| compound | space group | method | result |
|---|---|---|---|
| Pd6ZnAl | Cmmm, orthorhombic | r2SCAN meta-GGA | interband ε2 (0.5 eV) 71; interband ε2 (0.75 eV) 69; interband ε2 (1 eV) 55; interband ε2 (1.25 eV) 30; interband ε2 (1.5 eV) 21; interband ε2 (2 eV) 20 |
| MoP (molybdenum phosphide) | I41md, tetragonal | r2SCAN meta-GGA | interband ε2 (3 eV) 17; interband ε2 (5 eV) 14 |
| Ta3Pt4 | I4/mmm, tetragonal | r2SCAN meta-GGA | interband ε2 (3 eV) 23; interband ε2 (5 eV) 15 |
| HfNb4Mo5 | P4/mmm, tetragonal | r2SCAN meta-GGA | interband ε2 (3 eV) 21; interband ε2 (5 eV) 19 |
| YZrAg | Cmcm, orthorhombic | r2SCAN meta-GGA | interband ε2 (3 eV) 10; interband ε2 (5 eV) 5.5 |
| Ba2Sr | I4/mmm, tetragonal | r2SCAN meta-GGA | interband ε2 (0.5 eV) 37; interband ε2 (0.75 eV) 27; interband ε2 (1 eV) 21; interband ε2 (1.25 eV) 15; interband ε2 (1.5 eV) 11; interband ε2 (2 eV) 6.7 |
| Ni4Zn3In | R-3m | r2SCAN meta-GGA | interband ε2 (0.5 eV) 32; interband ε2 (0.75 eV) 15; interband ε2 (1 eV) 15; interband ε2 (1.25 eV) 17; interband ε2 (1.5 eV) 15; interband ε2 (2 eV) 11 |
| HfZnGa | P-6m2, hexagonal | r2SCAN meta-GGA | interband ε2 (3 eV) 15; interband ε2 (5 eV) 14 |
| BaCaCuSi3 | Fmmm | r2SCAN meta-GGA | interband ε2 (0.5 eV) 9.6; interband ε2 (0.75 eV) 9.7; interband ε2 (1 eV) 20; interband ε2 (1.25 eV) 14; interband ε2 (1.5 eV) 13; interband ε2 (2 eV) 12 |
| YNiIr2Si2 | Imma | r2SCAN meta-GGA | interband ε2 (3 eV) 12; interband ε2 (5 eV) 9.3 |
| ScAuSi | P-62m, hexagonal | r2SCAN meta-GGA | interband ε2 (0.5 eV) 27; interband ε2 (0.75 eV) 23; interband ε2 (1 eV) 32; interband ε2 (1.25 eV) 29; interband ε2 (1.5 eV) 22; interband ε2 (2 eV) 18 |
| SrPd3Zn2 | P6/mmm, hexagonal | r2SCAN meta-GGA | interband ε2 (0.5 eV) 31; interband ε2 (0.75 eV) 11; interband ε2 (1 eV) 9.2; interband ε2 (1.25 eV) 17; interband ε2 (1.5 eV) 24; interband ε2 (2 eV) 17 |
| ZrPdGa2 | Cmcm, orthorhombic | r2SCAN meta-GGA | interband ε2 (3 eV) 14; interband ε2 (5 eV) 13 |
| PuAm2O6 | P-3m1 | r2SCAN+U | interband ε2 (0.5 eV) 20; interband ε2 (0.75 eV) 4.8; interband ε2 (1 eV) 2.3; interband ε2 (1.25 eV) 3.6; interband ε2 (1.5 eV) 4.6; interband ε2 (2 eV) 1.3 |
| Ca2S | R-3m, rhombohedral | r2SCAN+rVV10 | interband ε2 (0.5 eV) 29; interband ε2 (0.75 eV) 8.9; interband ε2 (1 eV) 8.3; interband ε2 (1.25 eV) 9.8; interband ε2 (1.5 eV) 8.8; interband ε2 (2 eV) 2.1 |
| Fe7Ge | I4/mmm | r2SCAN meta-GGA | interband ε2 (0.5 eV) 91; interband ε2 (0.75 eV) 46; interband ε2 (1 eV) 34; interband ε2 (1.25 eV) 32; interband ε2 (1.5 eV) 28; interband ε2 (2 eV) 19 |